Cr5Fe3 [#65]; rVV10 (remark: other calculations of this phase find no net moment); total magnetic moment: 5.34 μB/formula unit
Sr2TiGeN4 [P4mm]; r2SCAN meta-GGA; total magnetic moment: 0.00 μB/formula unit
Hf8CoPd3 [#123]; DFT (PBEsol); total magnetic moment: 0.30 μB/formula unit
IrCo2 [P-3m1]; DFT (PBEsol) (remark: not the ground state); total magnetic moment: 3.34 μB/formula unit
Li2ThO3 [#15]; r2SCAN meta-GGA; total magnetic moment: 0.00 μB/formula unit
MnCoAs2 [#58]; r2SCAN meta-GGA; total magnetic moment: 4.29 μB/formula unit
MnRhTe [F-43m]; SOGGA; total magnetic moment: 4.00 μB/formula unit
Mn2Fe3Ni9P7 [#174]; r2SCAN meta-GGA (remark: the magnetic order is undecided); total magnetic moment: 7.85 μB/formula unit
In4Sb3P [#25]; r2SCAN+rVV10; total magnetic moment: 0.00 μB/formula unit
Mn2CoO3 [#164]; revPBE; total magnetic moment: 0.00 μB/formula unit
Ba2Al2WO8 [P4bm]; r2SCAN meta-GGA; total magnetic moment: 0.00 μB/formula unit
Hf2O3 [P-4m2]; r2SCAN meta-GGA; total magnetic moment: 0.00 μB/formula unit
AcMgBiAs [#139]; r2SCAN+rVV10 (remark: the magnetic order is undecided); total magnetic moment: 0.54 μB/formula unit
PtTiS4 [P3m1]; r2SCAN+rVV10; total magnetic moment: 0.00 μB/formula unit
VZn3 [#194]; DFT (PBEsol) (remark: another spin order may be lower); total magnetic moment: 0.77 μB/formula unit
ScIrS3 [#62]; r2SCAN+rVV10; total magnetic moment: 0.00 μB/formula unit
CoPtSSe [#187]; DFT (PBE) (remark: not the ground state; doubtful); total magnetic moment: 1.04 μB/formula unit
LiPb3SiS4Br3 [#173]; HSE06 hybrid DFT; total magnetic moment: 0.00 μB/formula unit
Mn5SnGe2 [#55]; DFT (PBE) (remark: another spin order may be lower); total magnetic moment: 11.55 μB/formula unit
LiVO3 [#9]; r2SCAN meta-GGA; total magnetic moment: 0.00 μB/formula unit
pyrochlore Dy2Sn2O7; HSE06 hybrid DFT (remark: 4f moments left out); total magnetic moment: 0.00 μB/formula unit
Zn2CrS4 [#39]; r2SCAN+rVV10 (remark: another spin order may be lower); total magnetic moment: 2.00 μB/formula unit
Mg2Rh [I4/mmm]; DFT (PBE); total magnetic moment: 0.00 μB/formula unit
MnFeIr2 [#119]; HSE06 hybrid DFT (remark: another spin order may be lower); total magnetic moment: 6.77 μB/formula unit